DFT results

crystal & space group & theory & result \\
\hline
CaZnO$_{2}$ & No. 152 & HSE06 & unit cell volume (12 atoms) 166.3 Å³ \\
CdGa$_{2}$S$_{3}$Se & No. 1 & SOGGA & unit cell volume 158.1 Å³; number of atoms in the cell 7; volume per atom 22.58 Å³ \\
Mg$_{3}$Pt$_{4}$Al & No. 139 & r2SCAN & unit cell volume 241.9 Å³; number of atoms in the cell 16 \\
Y2ScMgN & P4/mmm & r2SCAN & unit cell volume (5 atoms) 108.0 Å³; volume per atom 21.59 Å³ \\
Ta$_{3}$VSb$_{12}$O$_{32}$ & No. 1 & r2SCAN & unit cell volume (Z = 1) 633.6 Å³ \\
V$_{11}$ReB$_{8}$ & No. 10 & PBE & unit cell volume 199.8 Å³; number of formula units Z 1 \\
K5AuO2S & P4/mmm & SCAN+rVV10 & unit cell volume 242.1 Å³; number of atoms in the cell 9; volume per atom 26.90 Å³ \\
Ta3Nb3Pt2 & Pmm2 & SOGGA & unit cell volume (8 atoms) 134.2 Å³ \\
Fr$_{4}$NaAg$_{3}$S$_{4}$ & No. 12 & PBEsol & unit cell volume (Z = 2) 815.7 Å³ \\
ReB$_{4}$ & No. 194 & LDA & unit cell volume 77.90 Å³; number of formula units Z 2 \\
ZrTe2S6 & C2/m & rVV10 & unit cell volume (Z = 2) 450.2 Å³ \\
PdP$_{2}$O$_{6}$ & No. 53 & r2SCAN & unit cell volume 244.6 Å³; number of formula units Z 2 \\
Heusler Co2MnSi & Fm-3m & HSEsol & unit cell volume (16 atoms) 170.6 Å³ \\
SrZnS$_{2}$O$_{8}$ & No. 164 & r2SCAN+rVV10 & unit cell volume (Z = 1) 156.6 Å³ \\
Mo$_{9}$O$_{23}$F$_{8}$ & No. 7 & r2SCAN+U+rVV10 & unit cell volume 1056 Å³; number of atoms in the cell 80; volume per atom 13.20 Å³ \\
Y$_{2}$Ag$_{3}$Cd$_{3}$ & No. 160 & r2SCAN+rVV10 & unit cell volume (hexagonal axes) 501.6 Å³; number of atoms in the cell 24 \\
CaThSe$_{2}$ & No. 160 & r2SCAN & unit cell volume (hexagonal axes) 316.3 Å³; number of formula units Z 3 \\
Ba$_{4}$Hf$_{3}$TiO$_{12}$ & No. 123 & r2SCAN & unit cell volume (20 atoms) 282.8 Å³ \\
CsLa$_{2}$PaO$_{6}$ & No. 164 & HSE06 & unit cell volume (10 atoms) 170.1 Å³ \\
MgY$_{2}$Cu & No. 123 & LDA & unit cell volume 89.39 Å³; number of atoms in the cell 4 \\
TiOBr & No. 59 & LAK & unit cell volume (Z = 2) 116.4 Å³; volume per atom 19.40 Å³ \\
Au$_{5}$In & No. 155 & BEEF-vdW & unit cell volume (hexagonal axes, 18 atoms) 347.2 Å³ \\
Hf$_{2}$TaInC$_{2}$ & No. 194 & r2SCAN & unit cell volume (12 atoms) 183.0 Å³; volume per atom 15.25 Å³ \\
NaMgTlF$_{4}$ & No. 107 & SevenNet-l3i5 (machine-learned potential) & unit cell volume (Z = 2) 223.2 Å³; volume per atom 15.94 Å³ \\